DFT results

Task: estimate the r2SCAN result for Sc₄Ni₂C₅ (space group Pmm2, #25).
Answer: magnetic moment 0.0 μB per atom

Task: estimate the B3LYP result for Sr₂CuO₂Br₂ (space group I4/mmm, #139) (remark: it relaxed far from the starting structure; in its own antiferromagnetic order).
Answer: magnetic moment 0.0 μB per atom

Q: What does HSE06 give for Co2Ag2Ni (space group I4mm)?
A: The magnetic moment is 0.9 μB per atom.

Task: estimate the r2SCAN result for Ba₂AmZrO₆ (space group P4/mmm, #123).
Answer: magnetic moment 0.0 μB per atom

Task: estimate the r2SCAN result for LiDy₂Pd₅ (space group I4/mmm, #139) (remark: 4f moments left out).
Answer: magnetic moment 0.0 μB per atom

Task: estimate the r2SCAN result for SmGdCrNiSi₄ (space group Pmmn, #59) (remark: 4f moments left out).
Answer: magnetic moment 0.0 μB per atom

Task: estimate the PBE0 result for orthorhombic VIr (remark: in its own antiferromagnetic order).
Answer: magnetic moment 0.0 μB per atom

Task: estimate the r²SCANh result for Ba₇YCu₁₆O₁₆ (space group I4̄2m, #121).
Answer: magnetic moment 0.0 μB per atom

Task: estimate the r2SCAN result for BaSr₂Ca₉ (space group P4/mmm, #123).
Answer: magnetic moment 0.1 μB per atom

Task: estimate the AM05 result for ZrNbVN₃ (space group Imm2, #44).
Answer: magnetic moment 0.1 μB per atom

Q: What does r2SCAN give for FeSiB (space group C2/m, #12)?
A: The magnetic moment is 0.0 μB per atom.

Task: estimate the r²SCAN+rVV10 result for ScSe₂ (space group C2/m, #12).
Answer: magnetic moment 0.0 μB per atom

Task: estimate the r2SCAN result for Ti₃VSe₆ (space group R3̄, #148).
Answer: magnetic moment 0.1 μB per atom

Q: What does r²SCAN+U give for TiRu3O6 (space group P21/c)?
A: The magnetic moment is 0.0 μB per atom.

Task: estimate the r2SCAN result for Na₂HfO₃ (space group Pnma, #62).
Answer: magnetic moment 0.0 μB per atom

Q: What does r2SCAN give for V₄Pd₅Pt₄ (space group I4/m, #87)?
A: The magnetic moment is 0.0 μB per atom.

Task: estimate the r2SCAN result for TlCuUS₄ (space group P2₁/m, #11).
Answer: magnetic moment 0.2 μB per atom

Task: estimate the r2SCAN result for V₄MoMn₃ (space group P4/mmm, #123).
Answer: magnetic moment 0.0 μB per atom

Task: estimate the PBEsol result for L12 Fe₃Ge(311) surface (5.4 Å film).
Answer: magnetic moment 1.7 μB per atom

Q: What does r²SCAN+U+rVV10 give for TlAg₂MoBr₈ (space group P1̄, #2)?
A: The magnetic moment is 0.0 μB per atom.

Task: estimate the r²SCAN+U result for Cu₃MgCr₄O₁₂ (space group Im3̄, #204).
Answer: magnetic moment 0.0 μB per atom

Task: estimate the r²SCAN+U result for Cu2Mn3Ti(PO4)6 (space group P1).
Answer: magnetic moment 0.1 μB per atom

Q: What does r2SCAN give for EuMgCdTl (space group F4̄3m, #216)?
A: The magnetic moment is 0.0 μB per atom.

Q: What does r2SCAN give for MgMnGa (space group P2₁/m, #11)?
A: The magnetic moment is 0.0 μB per atom.

Q: What does r2SCAN give for Mn21Ga2C6 (space group C2)?
A: The magnetic moment is 0.0 μB per atom.

Q: What does r²SCAN+rVV10 give for UHSBr (space group R3m, #160)?
A: The magnetic moment is 0.5 μB per atom.

Q: What does HSE06 give for Be₂GeO₄ (space group I4̄2d, #122)?
A: The magnetic moment is 0.0 μB per atom.

Q: What does r2SCAN give for EuCrO₄(OH) (space group P2₁/c, #14)?
A: The magnetic moment is 0.8 μB per atom.

Q: What does r²SCAN+U+rVV10 give for C₅H₆N₂NiO₆ (space group P1̄, #2)?
A: The magnetic moment is 0.1 μB per atom.

Q: What does HSE06 give for HfV₄O₁₂ (space group R3̄, #148)?
A: The magnetic moment is 0.0 μB per atom.

Task: estimate the r²SCAN+rVV10 result for Cr₃Nb₅Se₂₀ (space group P1, #1).
Answer: magnetic moment 0.0 μB per atom

Task: estimate the WC result for ErPdAs (space group F4̄3m, #216).
Answer: magnetic moment 0.9 μB per atom